[optPBE-vdW] α-sodium ferrite (R-3m) (remark: not the ground state): total magnetization per formula unit = 4.89 μB
[DFT (r2SCAN)] Pd3Fe (P63/mmc): total magnetization per formula unit = 4.26 μB
[DFT (r2SCAN)] Co5 Ge1 Si1 Zn1 (Pmmn): total magnetization per formula unit = 5.90 μB
[DFT (r2SCAN)] Ga7 La5 O21 Y2 (R3): total magnetization per formula unit = 0.00 μB
[AM05+SOC] full-Heusler FeCo2Ge: total magnetization per formula unit = 5.47 μB
[r²SCAN+U+rVV10] Na2Ni(SeO4)2·2H2O (P-1): total magnetization per formula unit = 0.00 μB
[DFT (r2SCAN)] Dy2IrNi (Fm-3m) (remark: another spin order may be lower): total magnetization per formula unit = 9.76 μB
[DFT (r2SCAN)] Ir3 Zr5 (P63/mcm): total magnetization per formula unit = 0.00 μB
[DFT (r2SCAN)] Mg2 Pt1 (Fd-3m): total magnetization per formula unit = 0.00 μB
[DFT (r2SCAN)] SnTa2O6 (C2/c): total magnetization per formula unit = 0.00 μB
[hybrid DFT (HSE06)] Se4 V1 Zr1 (C2/m): total magnetization per formula unit = 1.15 μB
[HISS] Co1 In1 Mn2 (F-43m) (remark: not the ground state): total magnetization per formula unit = 10.94 μB
[DFT (PBEsol)] Al2 Fe5 (R-3m): total magnetization per formula unit = 9.97 μB
[r²SCAN+U] Cr2 Cu1 Ni1 O8 (C2/m): total magnetization per formula unit = 0.00 μB
[hybrid DFT (HSE06)] Ni4 Pt3 Ru1 (Pmm2) (remark: another spin order may be lower): total magnetization per formula unit = 5.19 μB
[r²SCAN+rVV10] SrInI (P-3m1): total magnetization per formula unit = 0.00 μB